1. Ge/Si0.1875Ge0.8125 heterostructure, coherently strained to (001)-oriented Si: HSE06 + spin-orbit coupling electron barrier from the first layer into the second -0.0937 eV, hole barrier from the first layer into the second 0.209 eV, calculated first layer's gap 0.455 eV, calculated second layer's gap 0.571 eV
2. lanthanum gallium oxide La3GaO [Pm-3m]: DFT-r2SCAN bulk modulus 73 GPa